DFT results

Cd3Zn2TeSe4 (space group Imm2); r2SCAN+rVV10 and r2SCAN; largest shear thickness coupling k2 0.9 %; largest clamped film e31f 0.16 C/m²; largest harvesting figure 0.3 GPa
BeO (space group F-43m); DFT-r2SCAN; largest shear thickness coupling k2 0.0 %; largest clamped film e31f 0.05 C/m²; largest harvesting figure 0 GPa
GdCrO4 (space group I4122); r2SCAN+U and HSE06; largest shear thickness coupling k2 0.2 %; largest clamped film e31f 0.17 C/m²; largest harvesting figure 0.28 GPa
Sb2O(SO4)2 (space group P4_12_12); DFT-r2SCAN; largest shear thickness coupling k2 0.9 %; largest clamped film e31f 0.29 C/m²; largest harvesting figure 0.36 GPa
MgZn2WN4 (space group I-42m); DFT-r2SCAN; largest shear thickness coupling k2 1.5 %; largest clamped film e31f 0.52 C/m²; largest harvesting figure 2.4 GPa
HgZnSeS (space group R3m); r2SCAN+rVV10 and r2SCAN; largest shear thickness coupling k2 5.5 %; largest clamped film e31f 0.50 C/m²; largest harvesting figure 1.9 GPa
3R-MoSe2 (space group R3m); r2SCAN+rVV10 and r2SCAN; largest shear thickness coupling k2 2.8 %; largest clamped film e31f 0.66 C/m²; largest harvesting figure 3.0 GPa
Ti2NiRuSb2 (space group I-42d); DFT-r2SCAN; largest shear thickness coupling k2 6.3 %; largest clamped film e31f 1.32 C/m²; largest harvesting figure 6.4 GPa
BaGeSe2 (space group Pmc2_1); r2SCAN+rVV10 and r2SCAN; largest shear thickness coupling k2 1.1 %; largest clamped film e31f 0.25 C/m²; largest harvesting figure 0.25 GPa
KCa4(BO3)3 (space group Ama2); DFT-r2SCAN; largest shear thickness coupling k2 0.9 %; largest clamped film e31f 0.35 C/m²; largest harvesting figure 0.68 GPa
In5S5Br (space group Pmn2_1); DFT-r2SCAN; largest shear thickness coupling k2 0.5 %; largest clamped film e31f 0.17 C/m²; largest harvesting figure 0.16 GPa
huntite-type HoAl3(BO3)4; DFT-r2SCAN; largest shear thickness coupling k2 10.7 %; largest clamped film e31f 1.53 C/m²; largest harvesting figure 26.7 GPa